Experimentally, Al on GaAs has a Schottky barrier for electrons of 0.8 eV ((111) face, 300 K, n-type, CE surface, I-V) and a Schottky barrier for holes of 0.6 eV (single crystal, (110) face, in situ cleaved, p-type, IV). According to r2SCAN with HSE06 band edges, Al on GaAs(001) (remark: this method failed a lab check: a barrier's change between two contacts on one III–V crystal; this method failed a lab check: a barrier's change between two nitrides or other such compounds on Si or Ge) has an electron barrier of 0.59 eV and a hole barrier of 0.64 eV.
According to r2SCAN+rVV10 with HSE06 band edges, P63/mcm Nb5N6(0001) on P63/mmc LiO(0001) (remark: this method failed a lab check: a barrier's change between two metals on one substrate) has an electron barrier of 3.25 eV and a hole barrier of 1.11 eV.
According to r2SCAN+rVV10 with HSE06 band edges, Fm-3m Pt(111) on R-3m KBiS2(10-14) (remark: this method failed a lab check: a barrier's change between two metals on one substrate) has an electron barrier of 0.0586 eV and a hole barrier of 1.63 eV.
According to r2SCAN+rVV10 with HSE06 band edges, the Tl(0001)/WSSe monolayer (S side down) contact (remark: this method failed a lab check: a barrier's change between two contacts, against spectra) has an electron barrier of 0.208 eV and a hole barrier of 1.72 eV.